With rVV10, we obtain for Ga_{Zn} (site 1 of 2) in In₂Zn₂S₅ (space group R3m) (1 out of 8) (remark: doubtful) a cell spin magnetic moment of 0.308 Bohr magnetons and a maximum atom-resolved spin moment of 0.028 Bohr magnetons.
With vdW-DF-C09, we obtain for Zn_{Li} in TaLi₃O₄ (space group I4̄3m) (1 out of 12) a cell spin magnetic moment of 1 Bohr magnetons and a maximum atom-resolved spin moment of 0.372 Bohr magnetons.
With PBEsol, we obtain for Va_{Cd}⁰ (site 1 of 4) in Zn₃Cd₄S₆Se (space group R3m) (supercell of 42 atoms) (remark: doubtful) a cell spin magnetic moment of 0.486 Bohr magnetons and a maximum atom-resolved spin moment of 0.082 Bohr magnetons.
Calculations on I_{Te} in SbGaS₂Te (space group Cc) (1 out of 6) with PBEsol yield a cell spin magnetic moment of 1 Bohr magnetons and a maximum atom-resolved spin moment of 0.227 Bohr magnetons.
With PBEsol, we obtain for a neutral H interstitial in RbPbSbCl6 (space group P312) (27-atom cell) a cell spin magnetic moment of 1 Bohr magnetons and a maximum atom-resolved spin moment of 0.283 Bohr magnetons.
With vdW-DF-C09, we obtain for H substituting for O (site 3 of 3) in Ta2Cr2O11 (space group R-3m) (1 in 22) a cell spin magnetic moment of 0.969 Bohr magnetons.
Calculations on C_{O} in scheelite-type VLuO₄ (1 out of 16) with WC yield a cell spin magnetic moment of 2 Bohr magnetons.
With r2SCAN+rVV10, we obtain for Ge_{Bi} in AlBiF₆ (space group R3̄) (1 out of 4) a cell spin magnetic moment of 1 Bohr magnetons and a maximum atom-resolved spin moment of 0.345 Bohr magnetons.
Calculations on a neutral Ca vacancy in K2Ca2PAs (space group P4mm) (24-atom cell) with SOGGA yield a cell spin magnetic moment of 2.001 Bohr magnetons and a maximum atom-resolved spin moment of 0.194 Bohr magnetons.
Calculations on As substituting for Te in Rb3TeF (space group Pm-3m) (1 in 7) with PBEsol yield a cell spin magnetic moment of 1 Bohr magnetons and a maximum atom-resolved spin moment of 0.728 Bohr magnetons.
Calculations on Va_{Sb}⁰ in Ga₆P₅Sb (space group P3m1) (supercell of 48 atoms) with PBEsol (remark: doubtful) yield a cell spin magnetic moment of 0.099 Bohr magnetons and a maximum atom-resolved spin moment of 0.013 Bohr magnetons.
With r2SCAN, we obtain for Ta_{Ge}⁰ (site 1 of 2) in YGe₂TaO₈ (space group I4̄) (supercell of 24 atoms) a cell spin magnetic moment of 0.998 Bohr magnetons and a maximum atom-resolved spin moment of 0.351 Bohr magnetons.
Calculations on Au_{Zn} (site 2 of 6) in Zn₆MgSe₅Te₂ (space group R3m) (1 out of 18) with PBEsol+D3 (remark: doubtful: the moment doesn't fit the electron count, so bands are partly filled on this k-mesh) yield a cell spin magnetic moment of 0.550 Bohr magnetons and a maximum atom-resolved spin moment of 0.101 Bohr magnetons.
Calculations on Hᵢ⁰ in CoIrSrO₆ (space group P312) (supercell of 27 atoms) with HSE06 yield a cell spin magnetic moment of 1 Bohr magnetons and a maximum atom-resolved spin moment of 0.795 Bohr magnetons.
Calculations on a neutral Ba vacancy in BaSrFe2O6 (space group P4/mmm) (40-atom cell) with HSEsol (remark: doubtful) yield a cell spin magnetic moment of 30 Bohr magnetons.
Calculations on Hg_{Li} in LiSbF₆ (space group R3̄) (1 out of 4) with PBEsol (remark: doubtful) yield a cell spin magnetic moment of 0.406 Bohr magnetons and a maximum atom-resolved spin moment of 0.159 Bohr magnetons.